AgLaCaSi3 (space group Fmmm) was studied in r²SCAN, where its shortest Si–Si bond length equals 2.35 angstrom, its distance between the nearest silver and silicon atoms equals 2.45 angstrom, its distance between the nearest calcium and silicon atoms equals 3.20 angstrom and its distance between the nearest lanthanum and silicon atoms equals 3.27 angstrom.

Within r²SCAN, InAu4Ba5 (space group P4/mmm) is found to have a distance between the nearest barium and gold atoms of 3.46 angstrom and a distance between the nearest barium and indium atoms of 3.67 angstrom.

Ti6CuTe2 (space group P-62m) was studied in r²SCAN, where its distance between the nearest titanium and copper atoms equals 2.47 angstrom and its distance between the nearest titanium and tellurium atoms equals 2.78 angstrom.

Within r²SCAN, β-copper thiocyanate (space group P6_3mc) is found to have a distance between the nearest carbon and nitrogen atoms of 1.16 angstrom, a distance between the nearest carbon and sulfur atoms of 1.66 angstrom and a distance between the nearest copper and nitrogen atoms of 1.88 angstrom.

Within r²SCAN, BeZnS2 (space group Cm) is found to have a distance between the nearest beryllium and sulfur atoms of 2.09 angstrom and a distance between the nearest zinc and sulfur atoms of 2.29 angstrom.

AlSrSb (space group Pnma) was studied in r2SCAN+rVV10, where its shortest Al–Al bond length equals 2.73 angstrom, its distance between the nearest aluminum and antimony atoms equals 2.76 angstrom and its distance between the nearest strontium and antimony atoms equals 3.26 angstrom.

TlBa2YCu2O7 (space group P4/mmm) was studied in r²SCAN, where its distance between the nearest copper and oxygen atoms equals 1.93 angstrom, its distance between the nearest thallium and oxygen atoms equals 2.08 angstrom, its distance between the nearest yttrium and oxygen atoms equals 2.39 angstrom and its distance between the nearest barium and oxygen atoms equals 2.61 angstrom.

Within r²SCAN, Zn6Hf2Y (space group P6/mmm) is found to have a shortest Zn–Zn bond length of 2.41 angstrom, a distance between the nearest hafnium and zinc atoms of 2.96 angstrom and a distance between the nearest yttrium and zinc atoms of 3.01 angstrom.

Within r²SCAN, Rb5Au4 (space group P21/c) is found to have a shortest Au–Au bond length of 2.86 angstrom and a distance between the nearest rubidium and gold atoms of 3.38 angstrom.

Within r²SCAN, Tb3Ni6Ga2 (space group Im-3m) is found to have a distance between the nearest nickel and gallium atoms of 2.46 angstrom and a distance between the nearest terbium and nickel atoms of 2.75 angstrom.

Within r²SCAN, Al7ZnSr2 (space group P-4m2) is found to have a shortest Al–Al bond length of 2.63 angstrom, a distance between the nearest zinc and aluminum atoms of 2.65 angstrom and a distance between the nearest strontium and aluminum atoms of 3.38 angstrom.

C5H5NO2 (space group P2_12_12_1) was studied in r2SCAN+rVV10, where its distance between the nearest hydrogen and oxygen atoms equals 1.02 angstrom, its distance between the nearest hydrogen and nitrogen atoms equals 1.03 angstrom, its distance between the nearest carbon and hydrogen atoms equals 1.08 angstrom and its distance between the nearest carbon and oxygen atoms equals 1.28 angstrom.

Within r2SCAN+rVV10, Ca2BiSb (space group R3m) is found to have a distance between the nearest bismuth and antimony atoms of 3.05 angstrom and a distance between the nearest calcium and antimony atoms of 3.15 angstrom.

Within r²SCAN, Zr2PuF11 (space group Ibam) is found to have a distance between the nearest zirconium and fluorine atoms of 2.04 angstrom and a distance between the nearest plutonium and fluorine atoms of 2.38 angstrom.

Within r²SCAN, In4Ni8Ca3 (space group P6_3mc) is found to have a shortest Ni–Ni bond length of 2.38 angstrom, a distance between the nearest nickel and indium atoms of 2.54 angstrom and a distance between the nearest calcium and nickel atoms of 3.13 angstrom.

Within r²SCAN, Pt6Rh5Ni (space group Immm) is found to have a distance between the nearest nickel and platinum atoms of 2.69 angstrom, a distance between the nearest rhodium and platinum atoms of 2.69 angstrom and a shortest Rh–Rh bond length of 2.71 angstrom.

Within r²SCAN, PuAcN2Br (space group P2_1/m) is found to have a distance between the nearest plutonium and nitrogen atoms of 2.14 angstrom, a distance between the nearest actinium and nitrogen atoms of 2.47 angstrom and a distance between the nearest plutonium and bromine atoms of 3.18 angstrom.

FeAs4 (space group C2/m) was studied in r²SCAN, where its distance between the nearest iron and arsenic atoms equals 2.32 angstrom.

Rh2NiFe5 (space group I4/mmm) was studied in r²SCAN, where its shortest Fe–Fe bond length equals 2.49 angstrom, its distance between the nearest iron and nickel atoms equals 2.49 angstrom and its distance between the nearest iron and rhodium atoms equals 2.56 angstrom.

Within r²SCAN, U3Pd3Sb4 (space group I-43d) is found to have a distance between the nearest palladium and antimony atoms of 2.74 angstrom and a distance between the nearest uranium and palladium atoms of 3.00 angstrom.

Within r²SCAN, Ba3P2Se4O4 (space group P-1) is found to have a distance between the nearest phosphorus and oxygen atoms of 1.54 angstrom, a distance between the nearest phosphorus and selenium atoms of 2.19 angstrom and a distance between the nearest barium and oxygen atoms of 2.61 angstrom.

InZr5Si3 (space group P6_3/mcm) was studied in r²SCAN, where its distance between the nearest zirconium and silicon atoms equals 2.73 angstrom, its distance between the nearest zirconium and indium atoms equals 2.84 angstrom and its shortest Zr–Zr bond length equals 2.87 angstrom.

Within r²SCAN, Sc2NiRh5B2 (space group P4/mbm) is found to have a distance between the nearest rhodium and boron atoms of 2.17 angstrom, a distance between the nearest nickel and rhodium atoms of 2.58 angstrom and a distance between the nearest scandium and boron atoms of 2.59 angstrom.

MgNi2Pd8 (space group P-1) was studied in r²SCAN, where its distance between the nearest nickel and palladium atoms equals 2.59 angstrom and its distance between the nearest magnesium and palladium atoms equals 2.75 angstrom.